Compound, Space group, Case, Method, Remark, Result
cubic Sc2O3, -, magnesium–vacancy defect pair (Mg_Sc–V_O), DFT (r2SCAN), -, donor level (+1/0) above Ev 3.12 eV; acceptor level (0/-1) above Ev 3.90 eV
TiW2AlC2, P6_3/mmc, -, DFT (r2SCAN), -, mean atoms-in-molecules (AIM) charge on Ti 1.75 e; mean atoms-in-molecules (AIM) charge on W 0.38 e; mean atoms-in-molecules (AIM) charge on Al 0.86 e; mean atoms-in-molecules (AIM) charge on C -1.69 e
Ba2LaAg5O6, C2/m, -, r2SCAN + SOC, -, valence-band spin-splitting energy 0.00 meV; valence-band spin-splitting constant 0.00 eV Å; conduction-band spin splitting 0.00 meV; coefficient α of the linear-in-k spin splitting in the conduction band 0.00 eV Å
rhombohedral La2CoMnO6, -, -, r2SCAN+U, -, energy above the hull (EAH) 0.0 meV per atom; ρ 6.86 g cm⁻³
Ba8RhPd2Ag, P2/m, -, DFT (r2SCAN), -, mean atoms-in-molecules (AIM) basin volume for Ba 43.2 Å3; mean atoms-in-molecules (AIM) basin volume for Rh 47.8 Å3; mean atoms-in-molecules (AIM) basin volume for Pd 48.6 Å3; mean atoms-in-molecules (AIM) basin volume for Ag 54.2 Å3
InSiTe3, C2/m, In vacancy, r2SCAN+rVV10 with HSE06 band edges, further charges may be stable, double donor level (+2/+1) above Ev 0.18 eV; double donor level (+2/+1) below Ec 0.92 eV; transition level (+1/-2) above Ev 0.52 eV; transition level (+1/-2) below Ec 0.57 eV; triple acceptor level (-2/-3) above Ev 0.84 eV; triple acceptor level (-2/-3) below Ec 0.26 eV
GeNb2O6, Cc, -, DFT (r2SCAN), -, occupation n_4s per Ge atom 1.6; DOS-weighted average of E − E_VBM over occupied Ge 4s states -4.22 eV; occupation n_4p per Ge atom 1.2; DOS-weighted average of E − E_VBM over occupied Ge 4p states -3.17 eV; occupation n_4d per Nb atom 2.5; DOS-weighted average of E − E_VBM over occupied Nb 4d states -4.77 eV
Cu2Sb-type MnAlGe, P4/nmm, at 20 gigapascals, HSEsol, -, lowest optical phonon frequency at Γ (imaginary shown as negative) 136.4 cm-1
ScTiFe2, P4/mmm, -, DFT (r2SCAN), -, reflectance at 450 nm 47 %; reflectance at 550 nm 48 %; reflectance at 633 nm 52 %; reflectance at 650 nm 52 %
As2SO6, P2_12_12, interstitial copper, r2SCAN+rVV10 with HSE06 band edges, -, 0–0 transition energy for hole capture starting from charge state 0 3.21 eV; reorganisation energy λ for hole capture by a centre of charge 0 1.42 eV; mean phonon energy of the q → q + 1 hole-capture transition with q = 0 53 meV; classical barrier ΔEb for non-radiative hole capture in the 0 charge state 0.56 eV; peak emission energy Eem for hole capture at charge 0 (if radiative) 1.78 eV; photoluminescence linewidth at room temperature for recombination of a valence-band hole with the defect in charge state 0 0.74 eV
ScBeCF, P63mc, -, DFT (r2SCAN), -, B0 138 GPa
SrMg2In, F-43m, -, PET-OMAD-S (machine-learned potential), -, longitudinal acoustic velocity (polycrystalline average) 3.662 km s⁻¹; polycrystalline transverse sound velocity 1.997 km s⁻¹; Debye temperature from elastic constants 223.1 K
In3Al3P5Sb, Cm, -, PET-OMat-S (machine-learned potential), -, lowest optical phonon frequency at Γ (imaginary shown as negative) 47.24 cm-1
K2Pu3S6, C2/m, -, r2SCAN+rVV10, -, heat of formation -1.92 eV atom⁻¹
Nb7Ir, I4/mmm, -, DFT-PBEsol, -, lowest optical phonon frequency at Γ (imaginary shown as negative) 119.0 cm-1
Bi2TeS2, R3m, -, r2SCAN+rVV10, -, dω_max/dP 4.1 cm-1/GPa; mode Grüneisen parameter γ(ω_max) 0.53; lowest mode gamma of vibrations at 50 cm-1 or higher -0.11; B 31 GPa
Mg14NiZn, Amm2, -, DFT (r2SCAN), -, real permittivity ε′ at 633 nm -33; imaginary part of the relative permittivity at 633 nm 18
CuMnIrO6, C2/c, -, hybrid DFT (HSE06), -, computed band-gap energy 1.48 eV
V2MoAl, P4_2/mmc, -, rSCAN, -, computed band-gap energy 0.00 eV
Tl2Ba2CaCu2O8, I4/mmm, -, DFT (r2SCAN), -, max. atomic-sphere spin moment ms 0.44 μB
Mg3Ni5O8, R-3m, for T = 300 K, r2SCAN+U, -, "κph 22 W/m·K; kL (no isotope scattering) 22 W/m·K; κL at 100 nm grain size 11 W/m·K; lattice thermal diffusivity 6.2 mm²/s; isochoric volumetric heat capacity 3.51 MJ/(m³ K); anharmonic linewidth/frequency (heat-capacity-weighted, %) 1.2"
Sr2MgCu2, Immm, -, DFT (r2SCAN), -, C44 16.2 GPa; C55 24.1 GPa; C66 15.2 GPa
orthorhombic perovskite LaGaO3, -, "interstitial hydrogen, in the growth limit that most favours this defect", r2SCAN with HSE06 band edges, -, "formation energy (charge +1, Fermi level at VBM) -1.17 eV; formation energy (charge -1, Fermi level at VBM) 7.16 eV"
NiPd5, Cmmm, -, DFT (r2SCAN), -, atomisation energy per atom 4.18 eV atom⁻¹; ρ 11.4 g cm⁻³